Simulation summary

Compound	Space group	Theory	Result
La3Pt8Ga	R3m	r²SCAN	average net Bader charge per La atom 1.62 e; average net Bader charge per Pt atom -0.65 e; average net Bader charge per Ga atom 0.34 e
Cr2Mn3Ga	P4/mmm, tetragonal	r²SCAN	average net Bader charge per Cr atom 0.18 e; average net Bader charge per Mn atom 0.05 e; average net Bader charge per Ga atom -0.52 e
LaAg5	P6/mmm, hexagonal	r²SCAN	average net Bader charge per La atom 1.59 e; average net Bader charge per Ag atom -0.32 e
AuInBi	C2/m, monoclinic	r2SCAN+rVV10	average net Bader charge per Au atom -0.92 e; average net Bader charge per In atom 0.67 e; average net Bader charge per Bi atom 0.25 e
Rb2CeAg2S4	C2/m, monoclinic	r2SCAN+rVV10	average net Bader charge per Rb atom 0.81 e; average net Bader charge per Ag atom 0.31 e; average net Bader charge per Ce atom 1.94 e; average net Bader charge per S atom -1.04 e
NdV2O6(IO3)	Pbcm, orthorhombic	r²SCAN	average net Bader charge per Nd atom 2.37 e; average net Bader charge per V atom 2.30 e; average net Bader charge per I atom 2.75 e; average net Bader charge per O atom -1.08 e
MnPtZn2	Fm-3m, cubic	r²SCAN	average net Bader charge per Mn atom 0.75 e; average net Bader charge per Pt atom -1.30 e; average net Bader charge per Zn atom 0.28 e
Ti4MoC4N	R-3m, rhombohedral	r²SCAN	average net Bader charge per Ti atom 1.81 e; average net Bader charge per Mo atom 1.54 e; average net Bader charge per C atom -1.76 e; average net Bader charge per N atom -1.76 e
CsAlSi	P4/nmm, tetragonal	r2SCAN+rVV10	average net Bader charge per Cs atom 0.63 e; average net Bader charge per Al atom 1.67 e; average net Bader charge per Si atom -2.30 e
Sr3GeO5	P-43m, cubic	r²SCAN	average net Bader charge per Sr atom 1.59 e; average net Bader charge per Ge atom 2.38 e; average net Bader charge per O atom -1.43 e
MgCuAl	Fmmm	r²SCAN	average net Bader charge per Mg atom 1.49 e; average net Bader charge per Cu atom -1.99 e; average net Bader charge per Al atom 0.50 e
Y5NiAg4	P4/mmm	r²SCAN	average net Bader charge per Y atom 1.57 e; average net Bader charge per Ni atom -1.67 e; average net Bader charge per Ag atom -1.54 e
Ba3Sr7Ca2	Cmmm	r²SCAN	average net Bader charge per Ba atom 0.59 e; average net Bader charge per Sr atom -0.01 e; average net Bader charge per Ca atom -0.85 e
Mg4Ir2In5	P2/m, monoclinic	r²SCAN	average net Bader charge per Mg atom 1.57 e; average net Bader charge per Ir atom -2.16 e; average net Bader charge per In atom -0.39 e
Cs3Pu4Br12	Im-3, cubic	r2SCAN+U	average net Bader charge per Cs atom 0.88 e; average net Bader charge per Pu atom 1.64 e; average net Bader charge per Br atom -0.77 e
Hf2RhGa3	Cm, monoclinic	r²SCAN	average net Bader charge per Hf atom 1.51 e; average net Bader charge per Rh atom -1.48 e; average net Bader charge per Ga atom -0.51 e